Calculated properties

orthorhombic LaFeO3 [No. 62], based on the r²SCAN + U crystal structure | G0W0 from HSE06 | calculated least direct gap: 4.30 eV
CdClF [No. 166] | DFT-HSE06 | calculated least direct gap: 4.59 eV | calculated band gap with spin-orbit coupling: 4.54 eV
BaGdCuSeS2 [No. 63] | DFT-HSE06 | calculated least direct gap: 2.17 eV
Cs3Cu2I5 [No. 62], at the r2SCAN+rVV10 geometry | r2SCAN0 | calculated least direct gap: 4.87 eV; vs lab value: band gap = 3.8 eV (single crystal)
FrKTe2 [No. 189] | r2SCAN+rVV10 | calculated least direct gap: 0.96 eV | calculated band gap with spin-orbit coupling: 0.58 eV | calculated least direct gap with spin-orbit coupling: 0.83 eV
Li3AmS3 [No. 148] | DFT-HSE06 | calculated least direct gap: 1.92 eV
B1 KBr, at the r2SCAN+rVV10 geometry | r2SCAN0 | calculated least direct gap: 6.73 eV; vs lab value: band gap = 7.6 eV
K2Li2NpSe4 [No. 12] | DFT-HSE06 | calculated least direct gap: 2.33 eV
Cs2Rb5O2Cl3 [No. 139] | DFT-HSE06 | calculated least direct gap: 1.99 eV | calculated band gap with spin-orbit coupling: 1.99 eV
C14H12ClIN2O4 [No. 2] | r2SCAN+rVV10 | calculated least direct gap: 3.90 eV | calculated band gap with spin-orbit coupling: 3.85 eV
RhSbSe [Pbca] | DFT-r2SCAN | calculated least direct gap: 0.92 eV
chalcopyrite CuAlS2 | r2SCAN-L | calculated least direct gap: 2.06 eV; vs lab value: band gap = 3.5 eV (chalcopyrite)
KLiSnS2 [No. 12] | r2SCAN+rVV10 | calculated least direct gap: 2.01 eV | calculated band gap with spin-orbit coupling: 2.00 eV
CdNiGe2O6 [No. 15] | DFT-HSE06 | calculated least direct gap: 3.34 eV
hexagonal WSi2 | DFT-HSE06 | calculated least direct gap: 1.14 eV | calculated band gap with spin-orbit coupling: 0.40 eV | calculated least direct gap with spin-orbit coupling: 1.11 eV; vs lab value: WSi2 (hexagonal, P6222): band gap = 0.4 eV (film, thermal gap from intrinsic region above 800 K, metastable phase, sheet resistivity vs temperature)
pyrochlore TlNbO3 | DFT-HSE06 | calculated least direct gap: 1.98 eV | calculated band gap with spin-orbit coupling: 0.94 eV | density: 7.61 g/cm³ | energy above competing phases: 42 meV/atom
inverse trirutile Cr2WO6 | DFT-HSE06 | calculated least direct gap: 3.15 eV | density: 6.87 g/cm³ | energy above competing phases: 0 meV/atom; vs lab value: density = 6680 kg/m³
Cs2PtTeO6 [P-3m1] | DFT-HSE06 | calculated least direct gap: 4.80 eV | calculated band gap with spin-orbit coupling: 4.40 eV | calculated least direct gap with spin-orbit coupling: 4.60 eV
Na2Ce3Br8 [No. 1] | DFT-HSE06 | calculated least direct gap: 0.72 eV
CaCuPu2O8 [No. 65] | DFT-HSE06 | calculated least direct gap: 2.24 eV
LaAlS3 [No. 15] | DFT-HSE06 | calculated least direct gap: 3.57 eV | calculated band gap with spin-orbit coupling: 3.50 eV
Sr2LaPaBi4 [No. 10] | DFT-HSE06 | calculated least direct gap: 0.45 eV | calculated band gap with spin-orbit coupling: 0.00 eV
C12H2F8N2S4 [No. 14] | DFT-HSE06 | calculated least direct gap: 3.80 eV | calculated band gap with spin-orbit coupling: 3.68 eV
K2AgVSe4 [No. 70] | DFT-HSE06 | calculated least direct gap: 2.02 eV
CsGdMnSe3 [No. 63] | DFT-HSE06 | calculated least direct gap: 2.99 eV
Fe5(PO4)2(P2O7)2 [P21] | DFT-HSE06 | calculated least direct gap: 1.04 eV
Li2V(CO3)2 [P21/c] | DFT-HSE06 | calculated least direct gap: 4.12 eV
Ac2Te3S2 [No. 5] | DFT-r2SCAN | calculated least direct gap: 0.85 eV
Rb4GaCl5 [No. 79] | r2SCAN+rVV10 | calculated least direct gap: 4.25 eV
Cs2CdNp2Se6 [No. 12] | DFT-HSE06 | calculated least direct gap: 2.36 eV
Pd2N2F3 [No. 12] | DFT-HSE06 | calculated least direct gap: 0.86 eV
Zn2SnSiAs4 [No. 121] | DFT-HSE06 | calculated least direct gap: 0.83 eV